| Formula | Symmetry | Method | Result | lab value |
|---|---|---|---|---|
| Mg3BeAl8O16 | P63mc | r2SCAN shifted to the HSE06 gap | long-wavelength index of refraction 1.67; high-frequency relative permittivity 2.80; n(589 nm) 1.69; optical birefringence (λ → ∞) 0.003; Δn(589 nm) 0.003; Abbe number 83 | refractive index 1.72 (taaffeite, at 589 nm, mean index), size of the birefringence 0.004 (taaffeite, single crystal, natural gem) |
| Ca$_{12}$Be$_{17}$O$_{29}$ | F$\bar{4}$3m | r2SCAN shifted to the HSE06 gap | long-wavelength index of refraction 1.65; high-frequency relative permittivity 2.71; n(589 nm) 1.66; Abbe number 60; absorption threshold for vertical transitions at α = 1 μm⁻¹ 5.83 eV; calculated excess of the optical onset over the energy gap 0.78 eV | - |